## C13H14BrNO (space group P-1, #2)
r2SCAN+rVV10 results
energy above the convex hull: 197 meV/atom
energy of cohesion: 4.85 eV atom⁻¹
mass density: 1.62 g/cm^3

## MgAl4Te7 (space group Imm2, #44)
HSEsol results
calculated band gap: 1.57 eV

## ZrNb4 (space group C2/m, #12)
HSE06 results
formation energy per atom: 0.08 eV atom⁻¹

## BaIr2F12 (space group P-1)
r2SCAN+rVV10 results
bulk elastic modulus: 28 GPa

## amorphous TiO2-doped SiO2 (5 mol% TiO2)
r2SCAN results
remark: a learned potential made the glass
calculated band gap including tail states: 4.350 eV

## C15H24Cl2FeN24O8 (space group R3, #146), iron-57 Mössbauer spectra
r2SCAN+rVV10 results
Fe Mössbauer isomer shift with respect to α-iron: 0.36 mm/s
nuclear quadrupole splitting of Fe: -0.07 mm/s
iron electric field gradient (Vzz): -0.44 ×10²¹ V/m²
asymmetry parameter of the electric field gradient at Fe: 0.00

## TaNb2Au6Pb3 (space group Cmmm)
r2SCAN results
remark: without LO-TO splitting
highest phonon wavenumber at q = 0 (without LO–TO splitting): 191 cm^-1

## BaHN (space group Pnma, #62)
GW (G₀W₀@PBE) results
calculated minimum direct band gap: 2.331 eV

## TiPd2Cu (space group I4/mmm, #139)
r2SCAN results
titanium electric field gradient (Vzz): -1.28 ×10²¹ V/m²
asymmetry parameter of the electric field gradient at Ti: 0.00
Ti quadrupolar coupling magnitude: 7.66 MHz
highest NQR transition frequency for Ti: 1.64 MHz
palladium electric field gradient (Vzz): 3.39 ×10²¹ V/m²
asymmetry parameter of the electric field gradient at Pd: 0.00

## VIrAl2 (space group Fm-3m, #225)
r2SCAN results
reflectivity (450 nm): 38 %
reflectivity (550 nm): 32 %
reflectivity (633 nm): 28 %
reflectivity (650 nm): 27 %

## Y8FeGa2 (space group C2/m, #12), (100)-oriented surface, 8.5 Å film
WC results
remark: doubtful: it includes the strain energy of another functional's geometry
surface energy per unit area: 1.26 J/m2

## CaRuO4 (space group I41/amd, #141), at 300 K
r2SCAN results
3rd-order/2nd-order force ratio in percent for thermal displacements with classical statistics: 17
percentage contribution of four-phonon processes to the scattering of heat-carrying phonons: 19
percentage contribution of tunneling to thermal conductivity: 14